First-principles data

MgMn2AlGe2 in P4mm by r2SCAN => shear modulus 41.7 GPa, Young's modulus 105 GPa, Poisson ratio 0.26, density 5.09 g/cm³, hydrostatic bulk modulus 71.8 GPa, universal anisotropy index 0.15
LiMnF4 in I41md by HSE06 => computed band gap 3.9 eV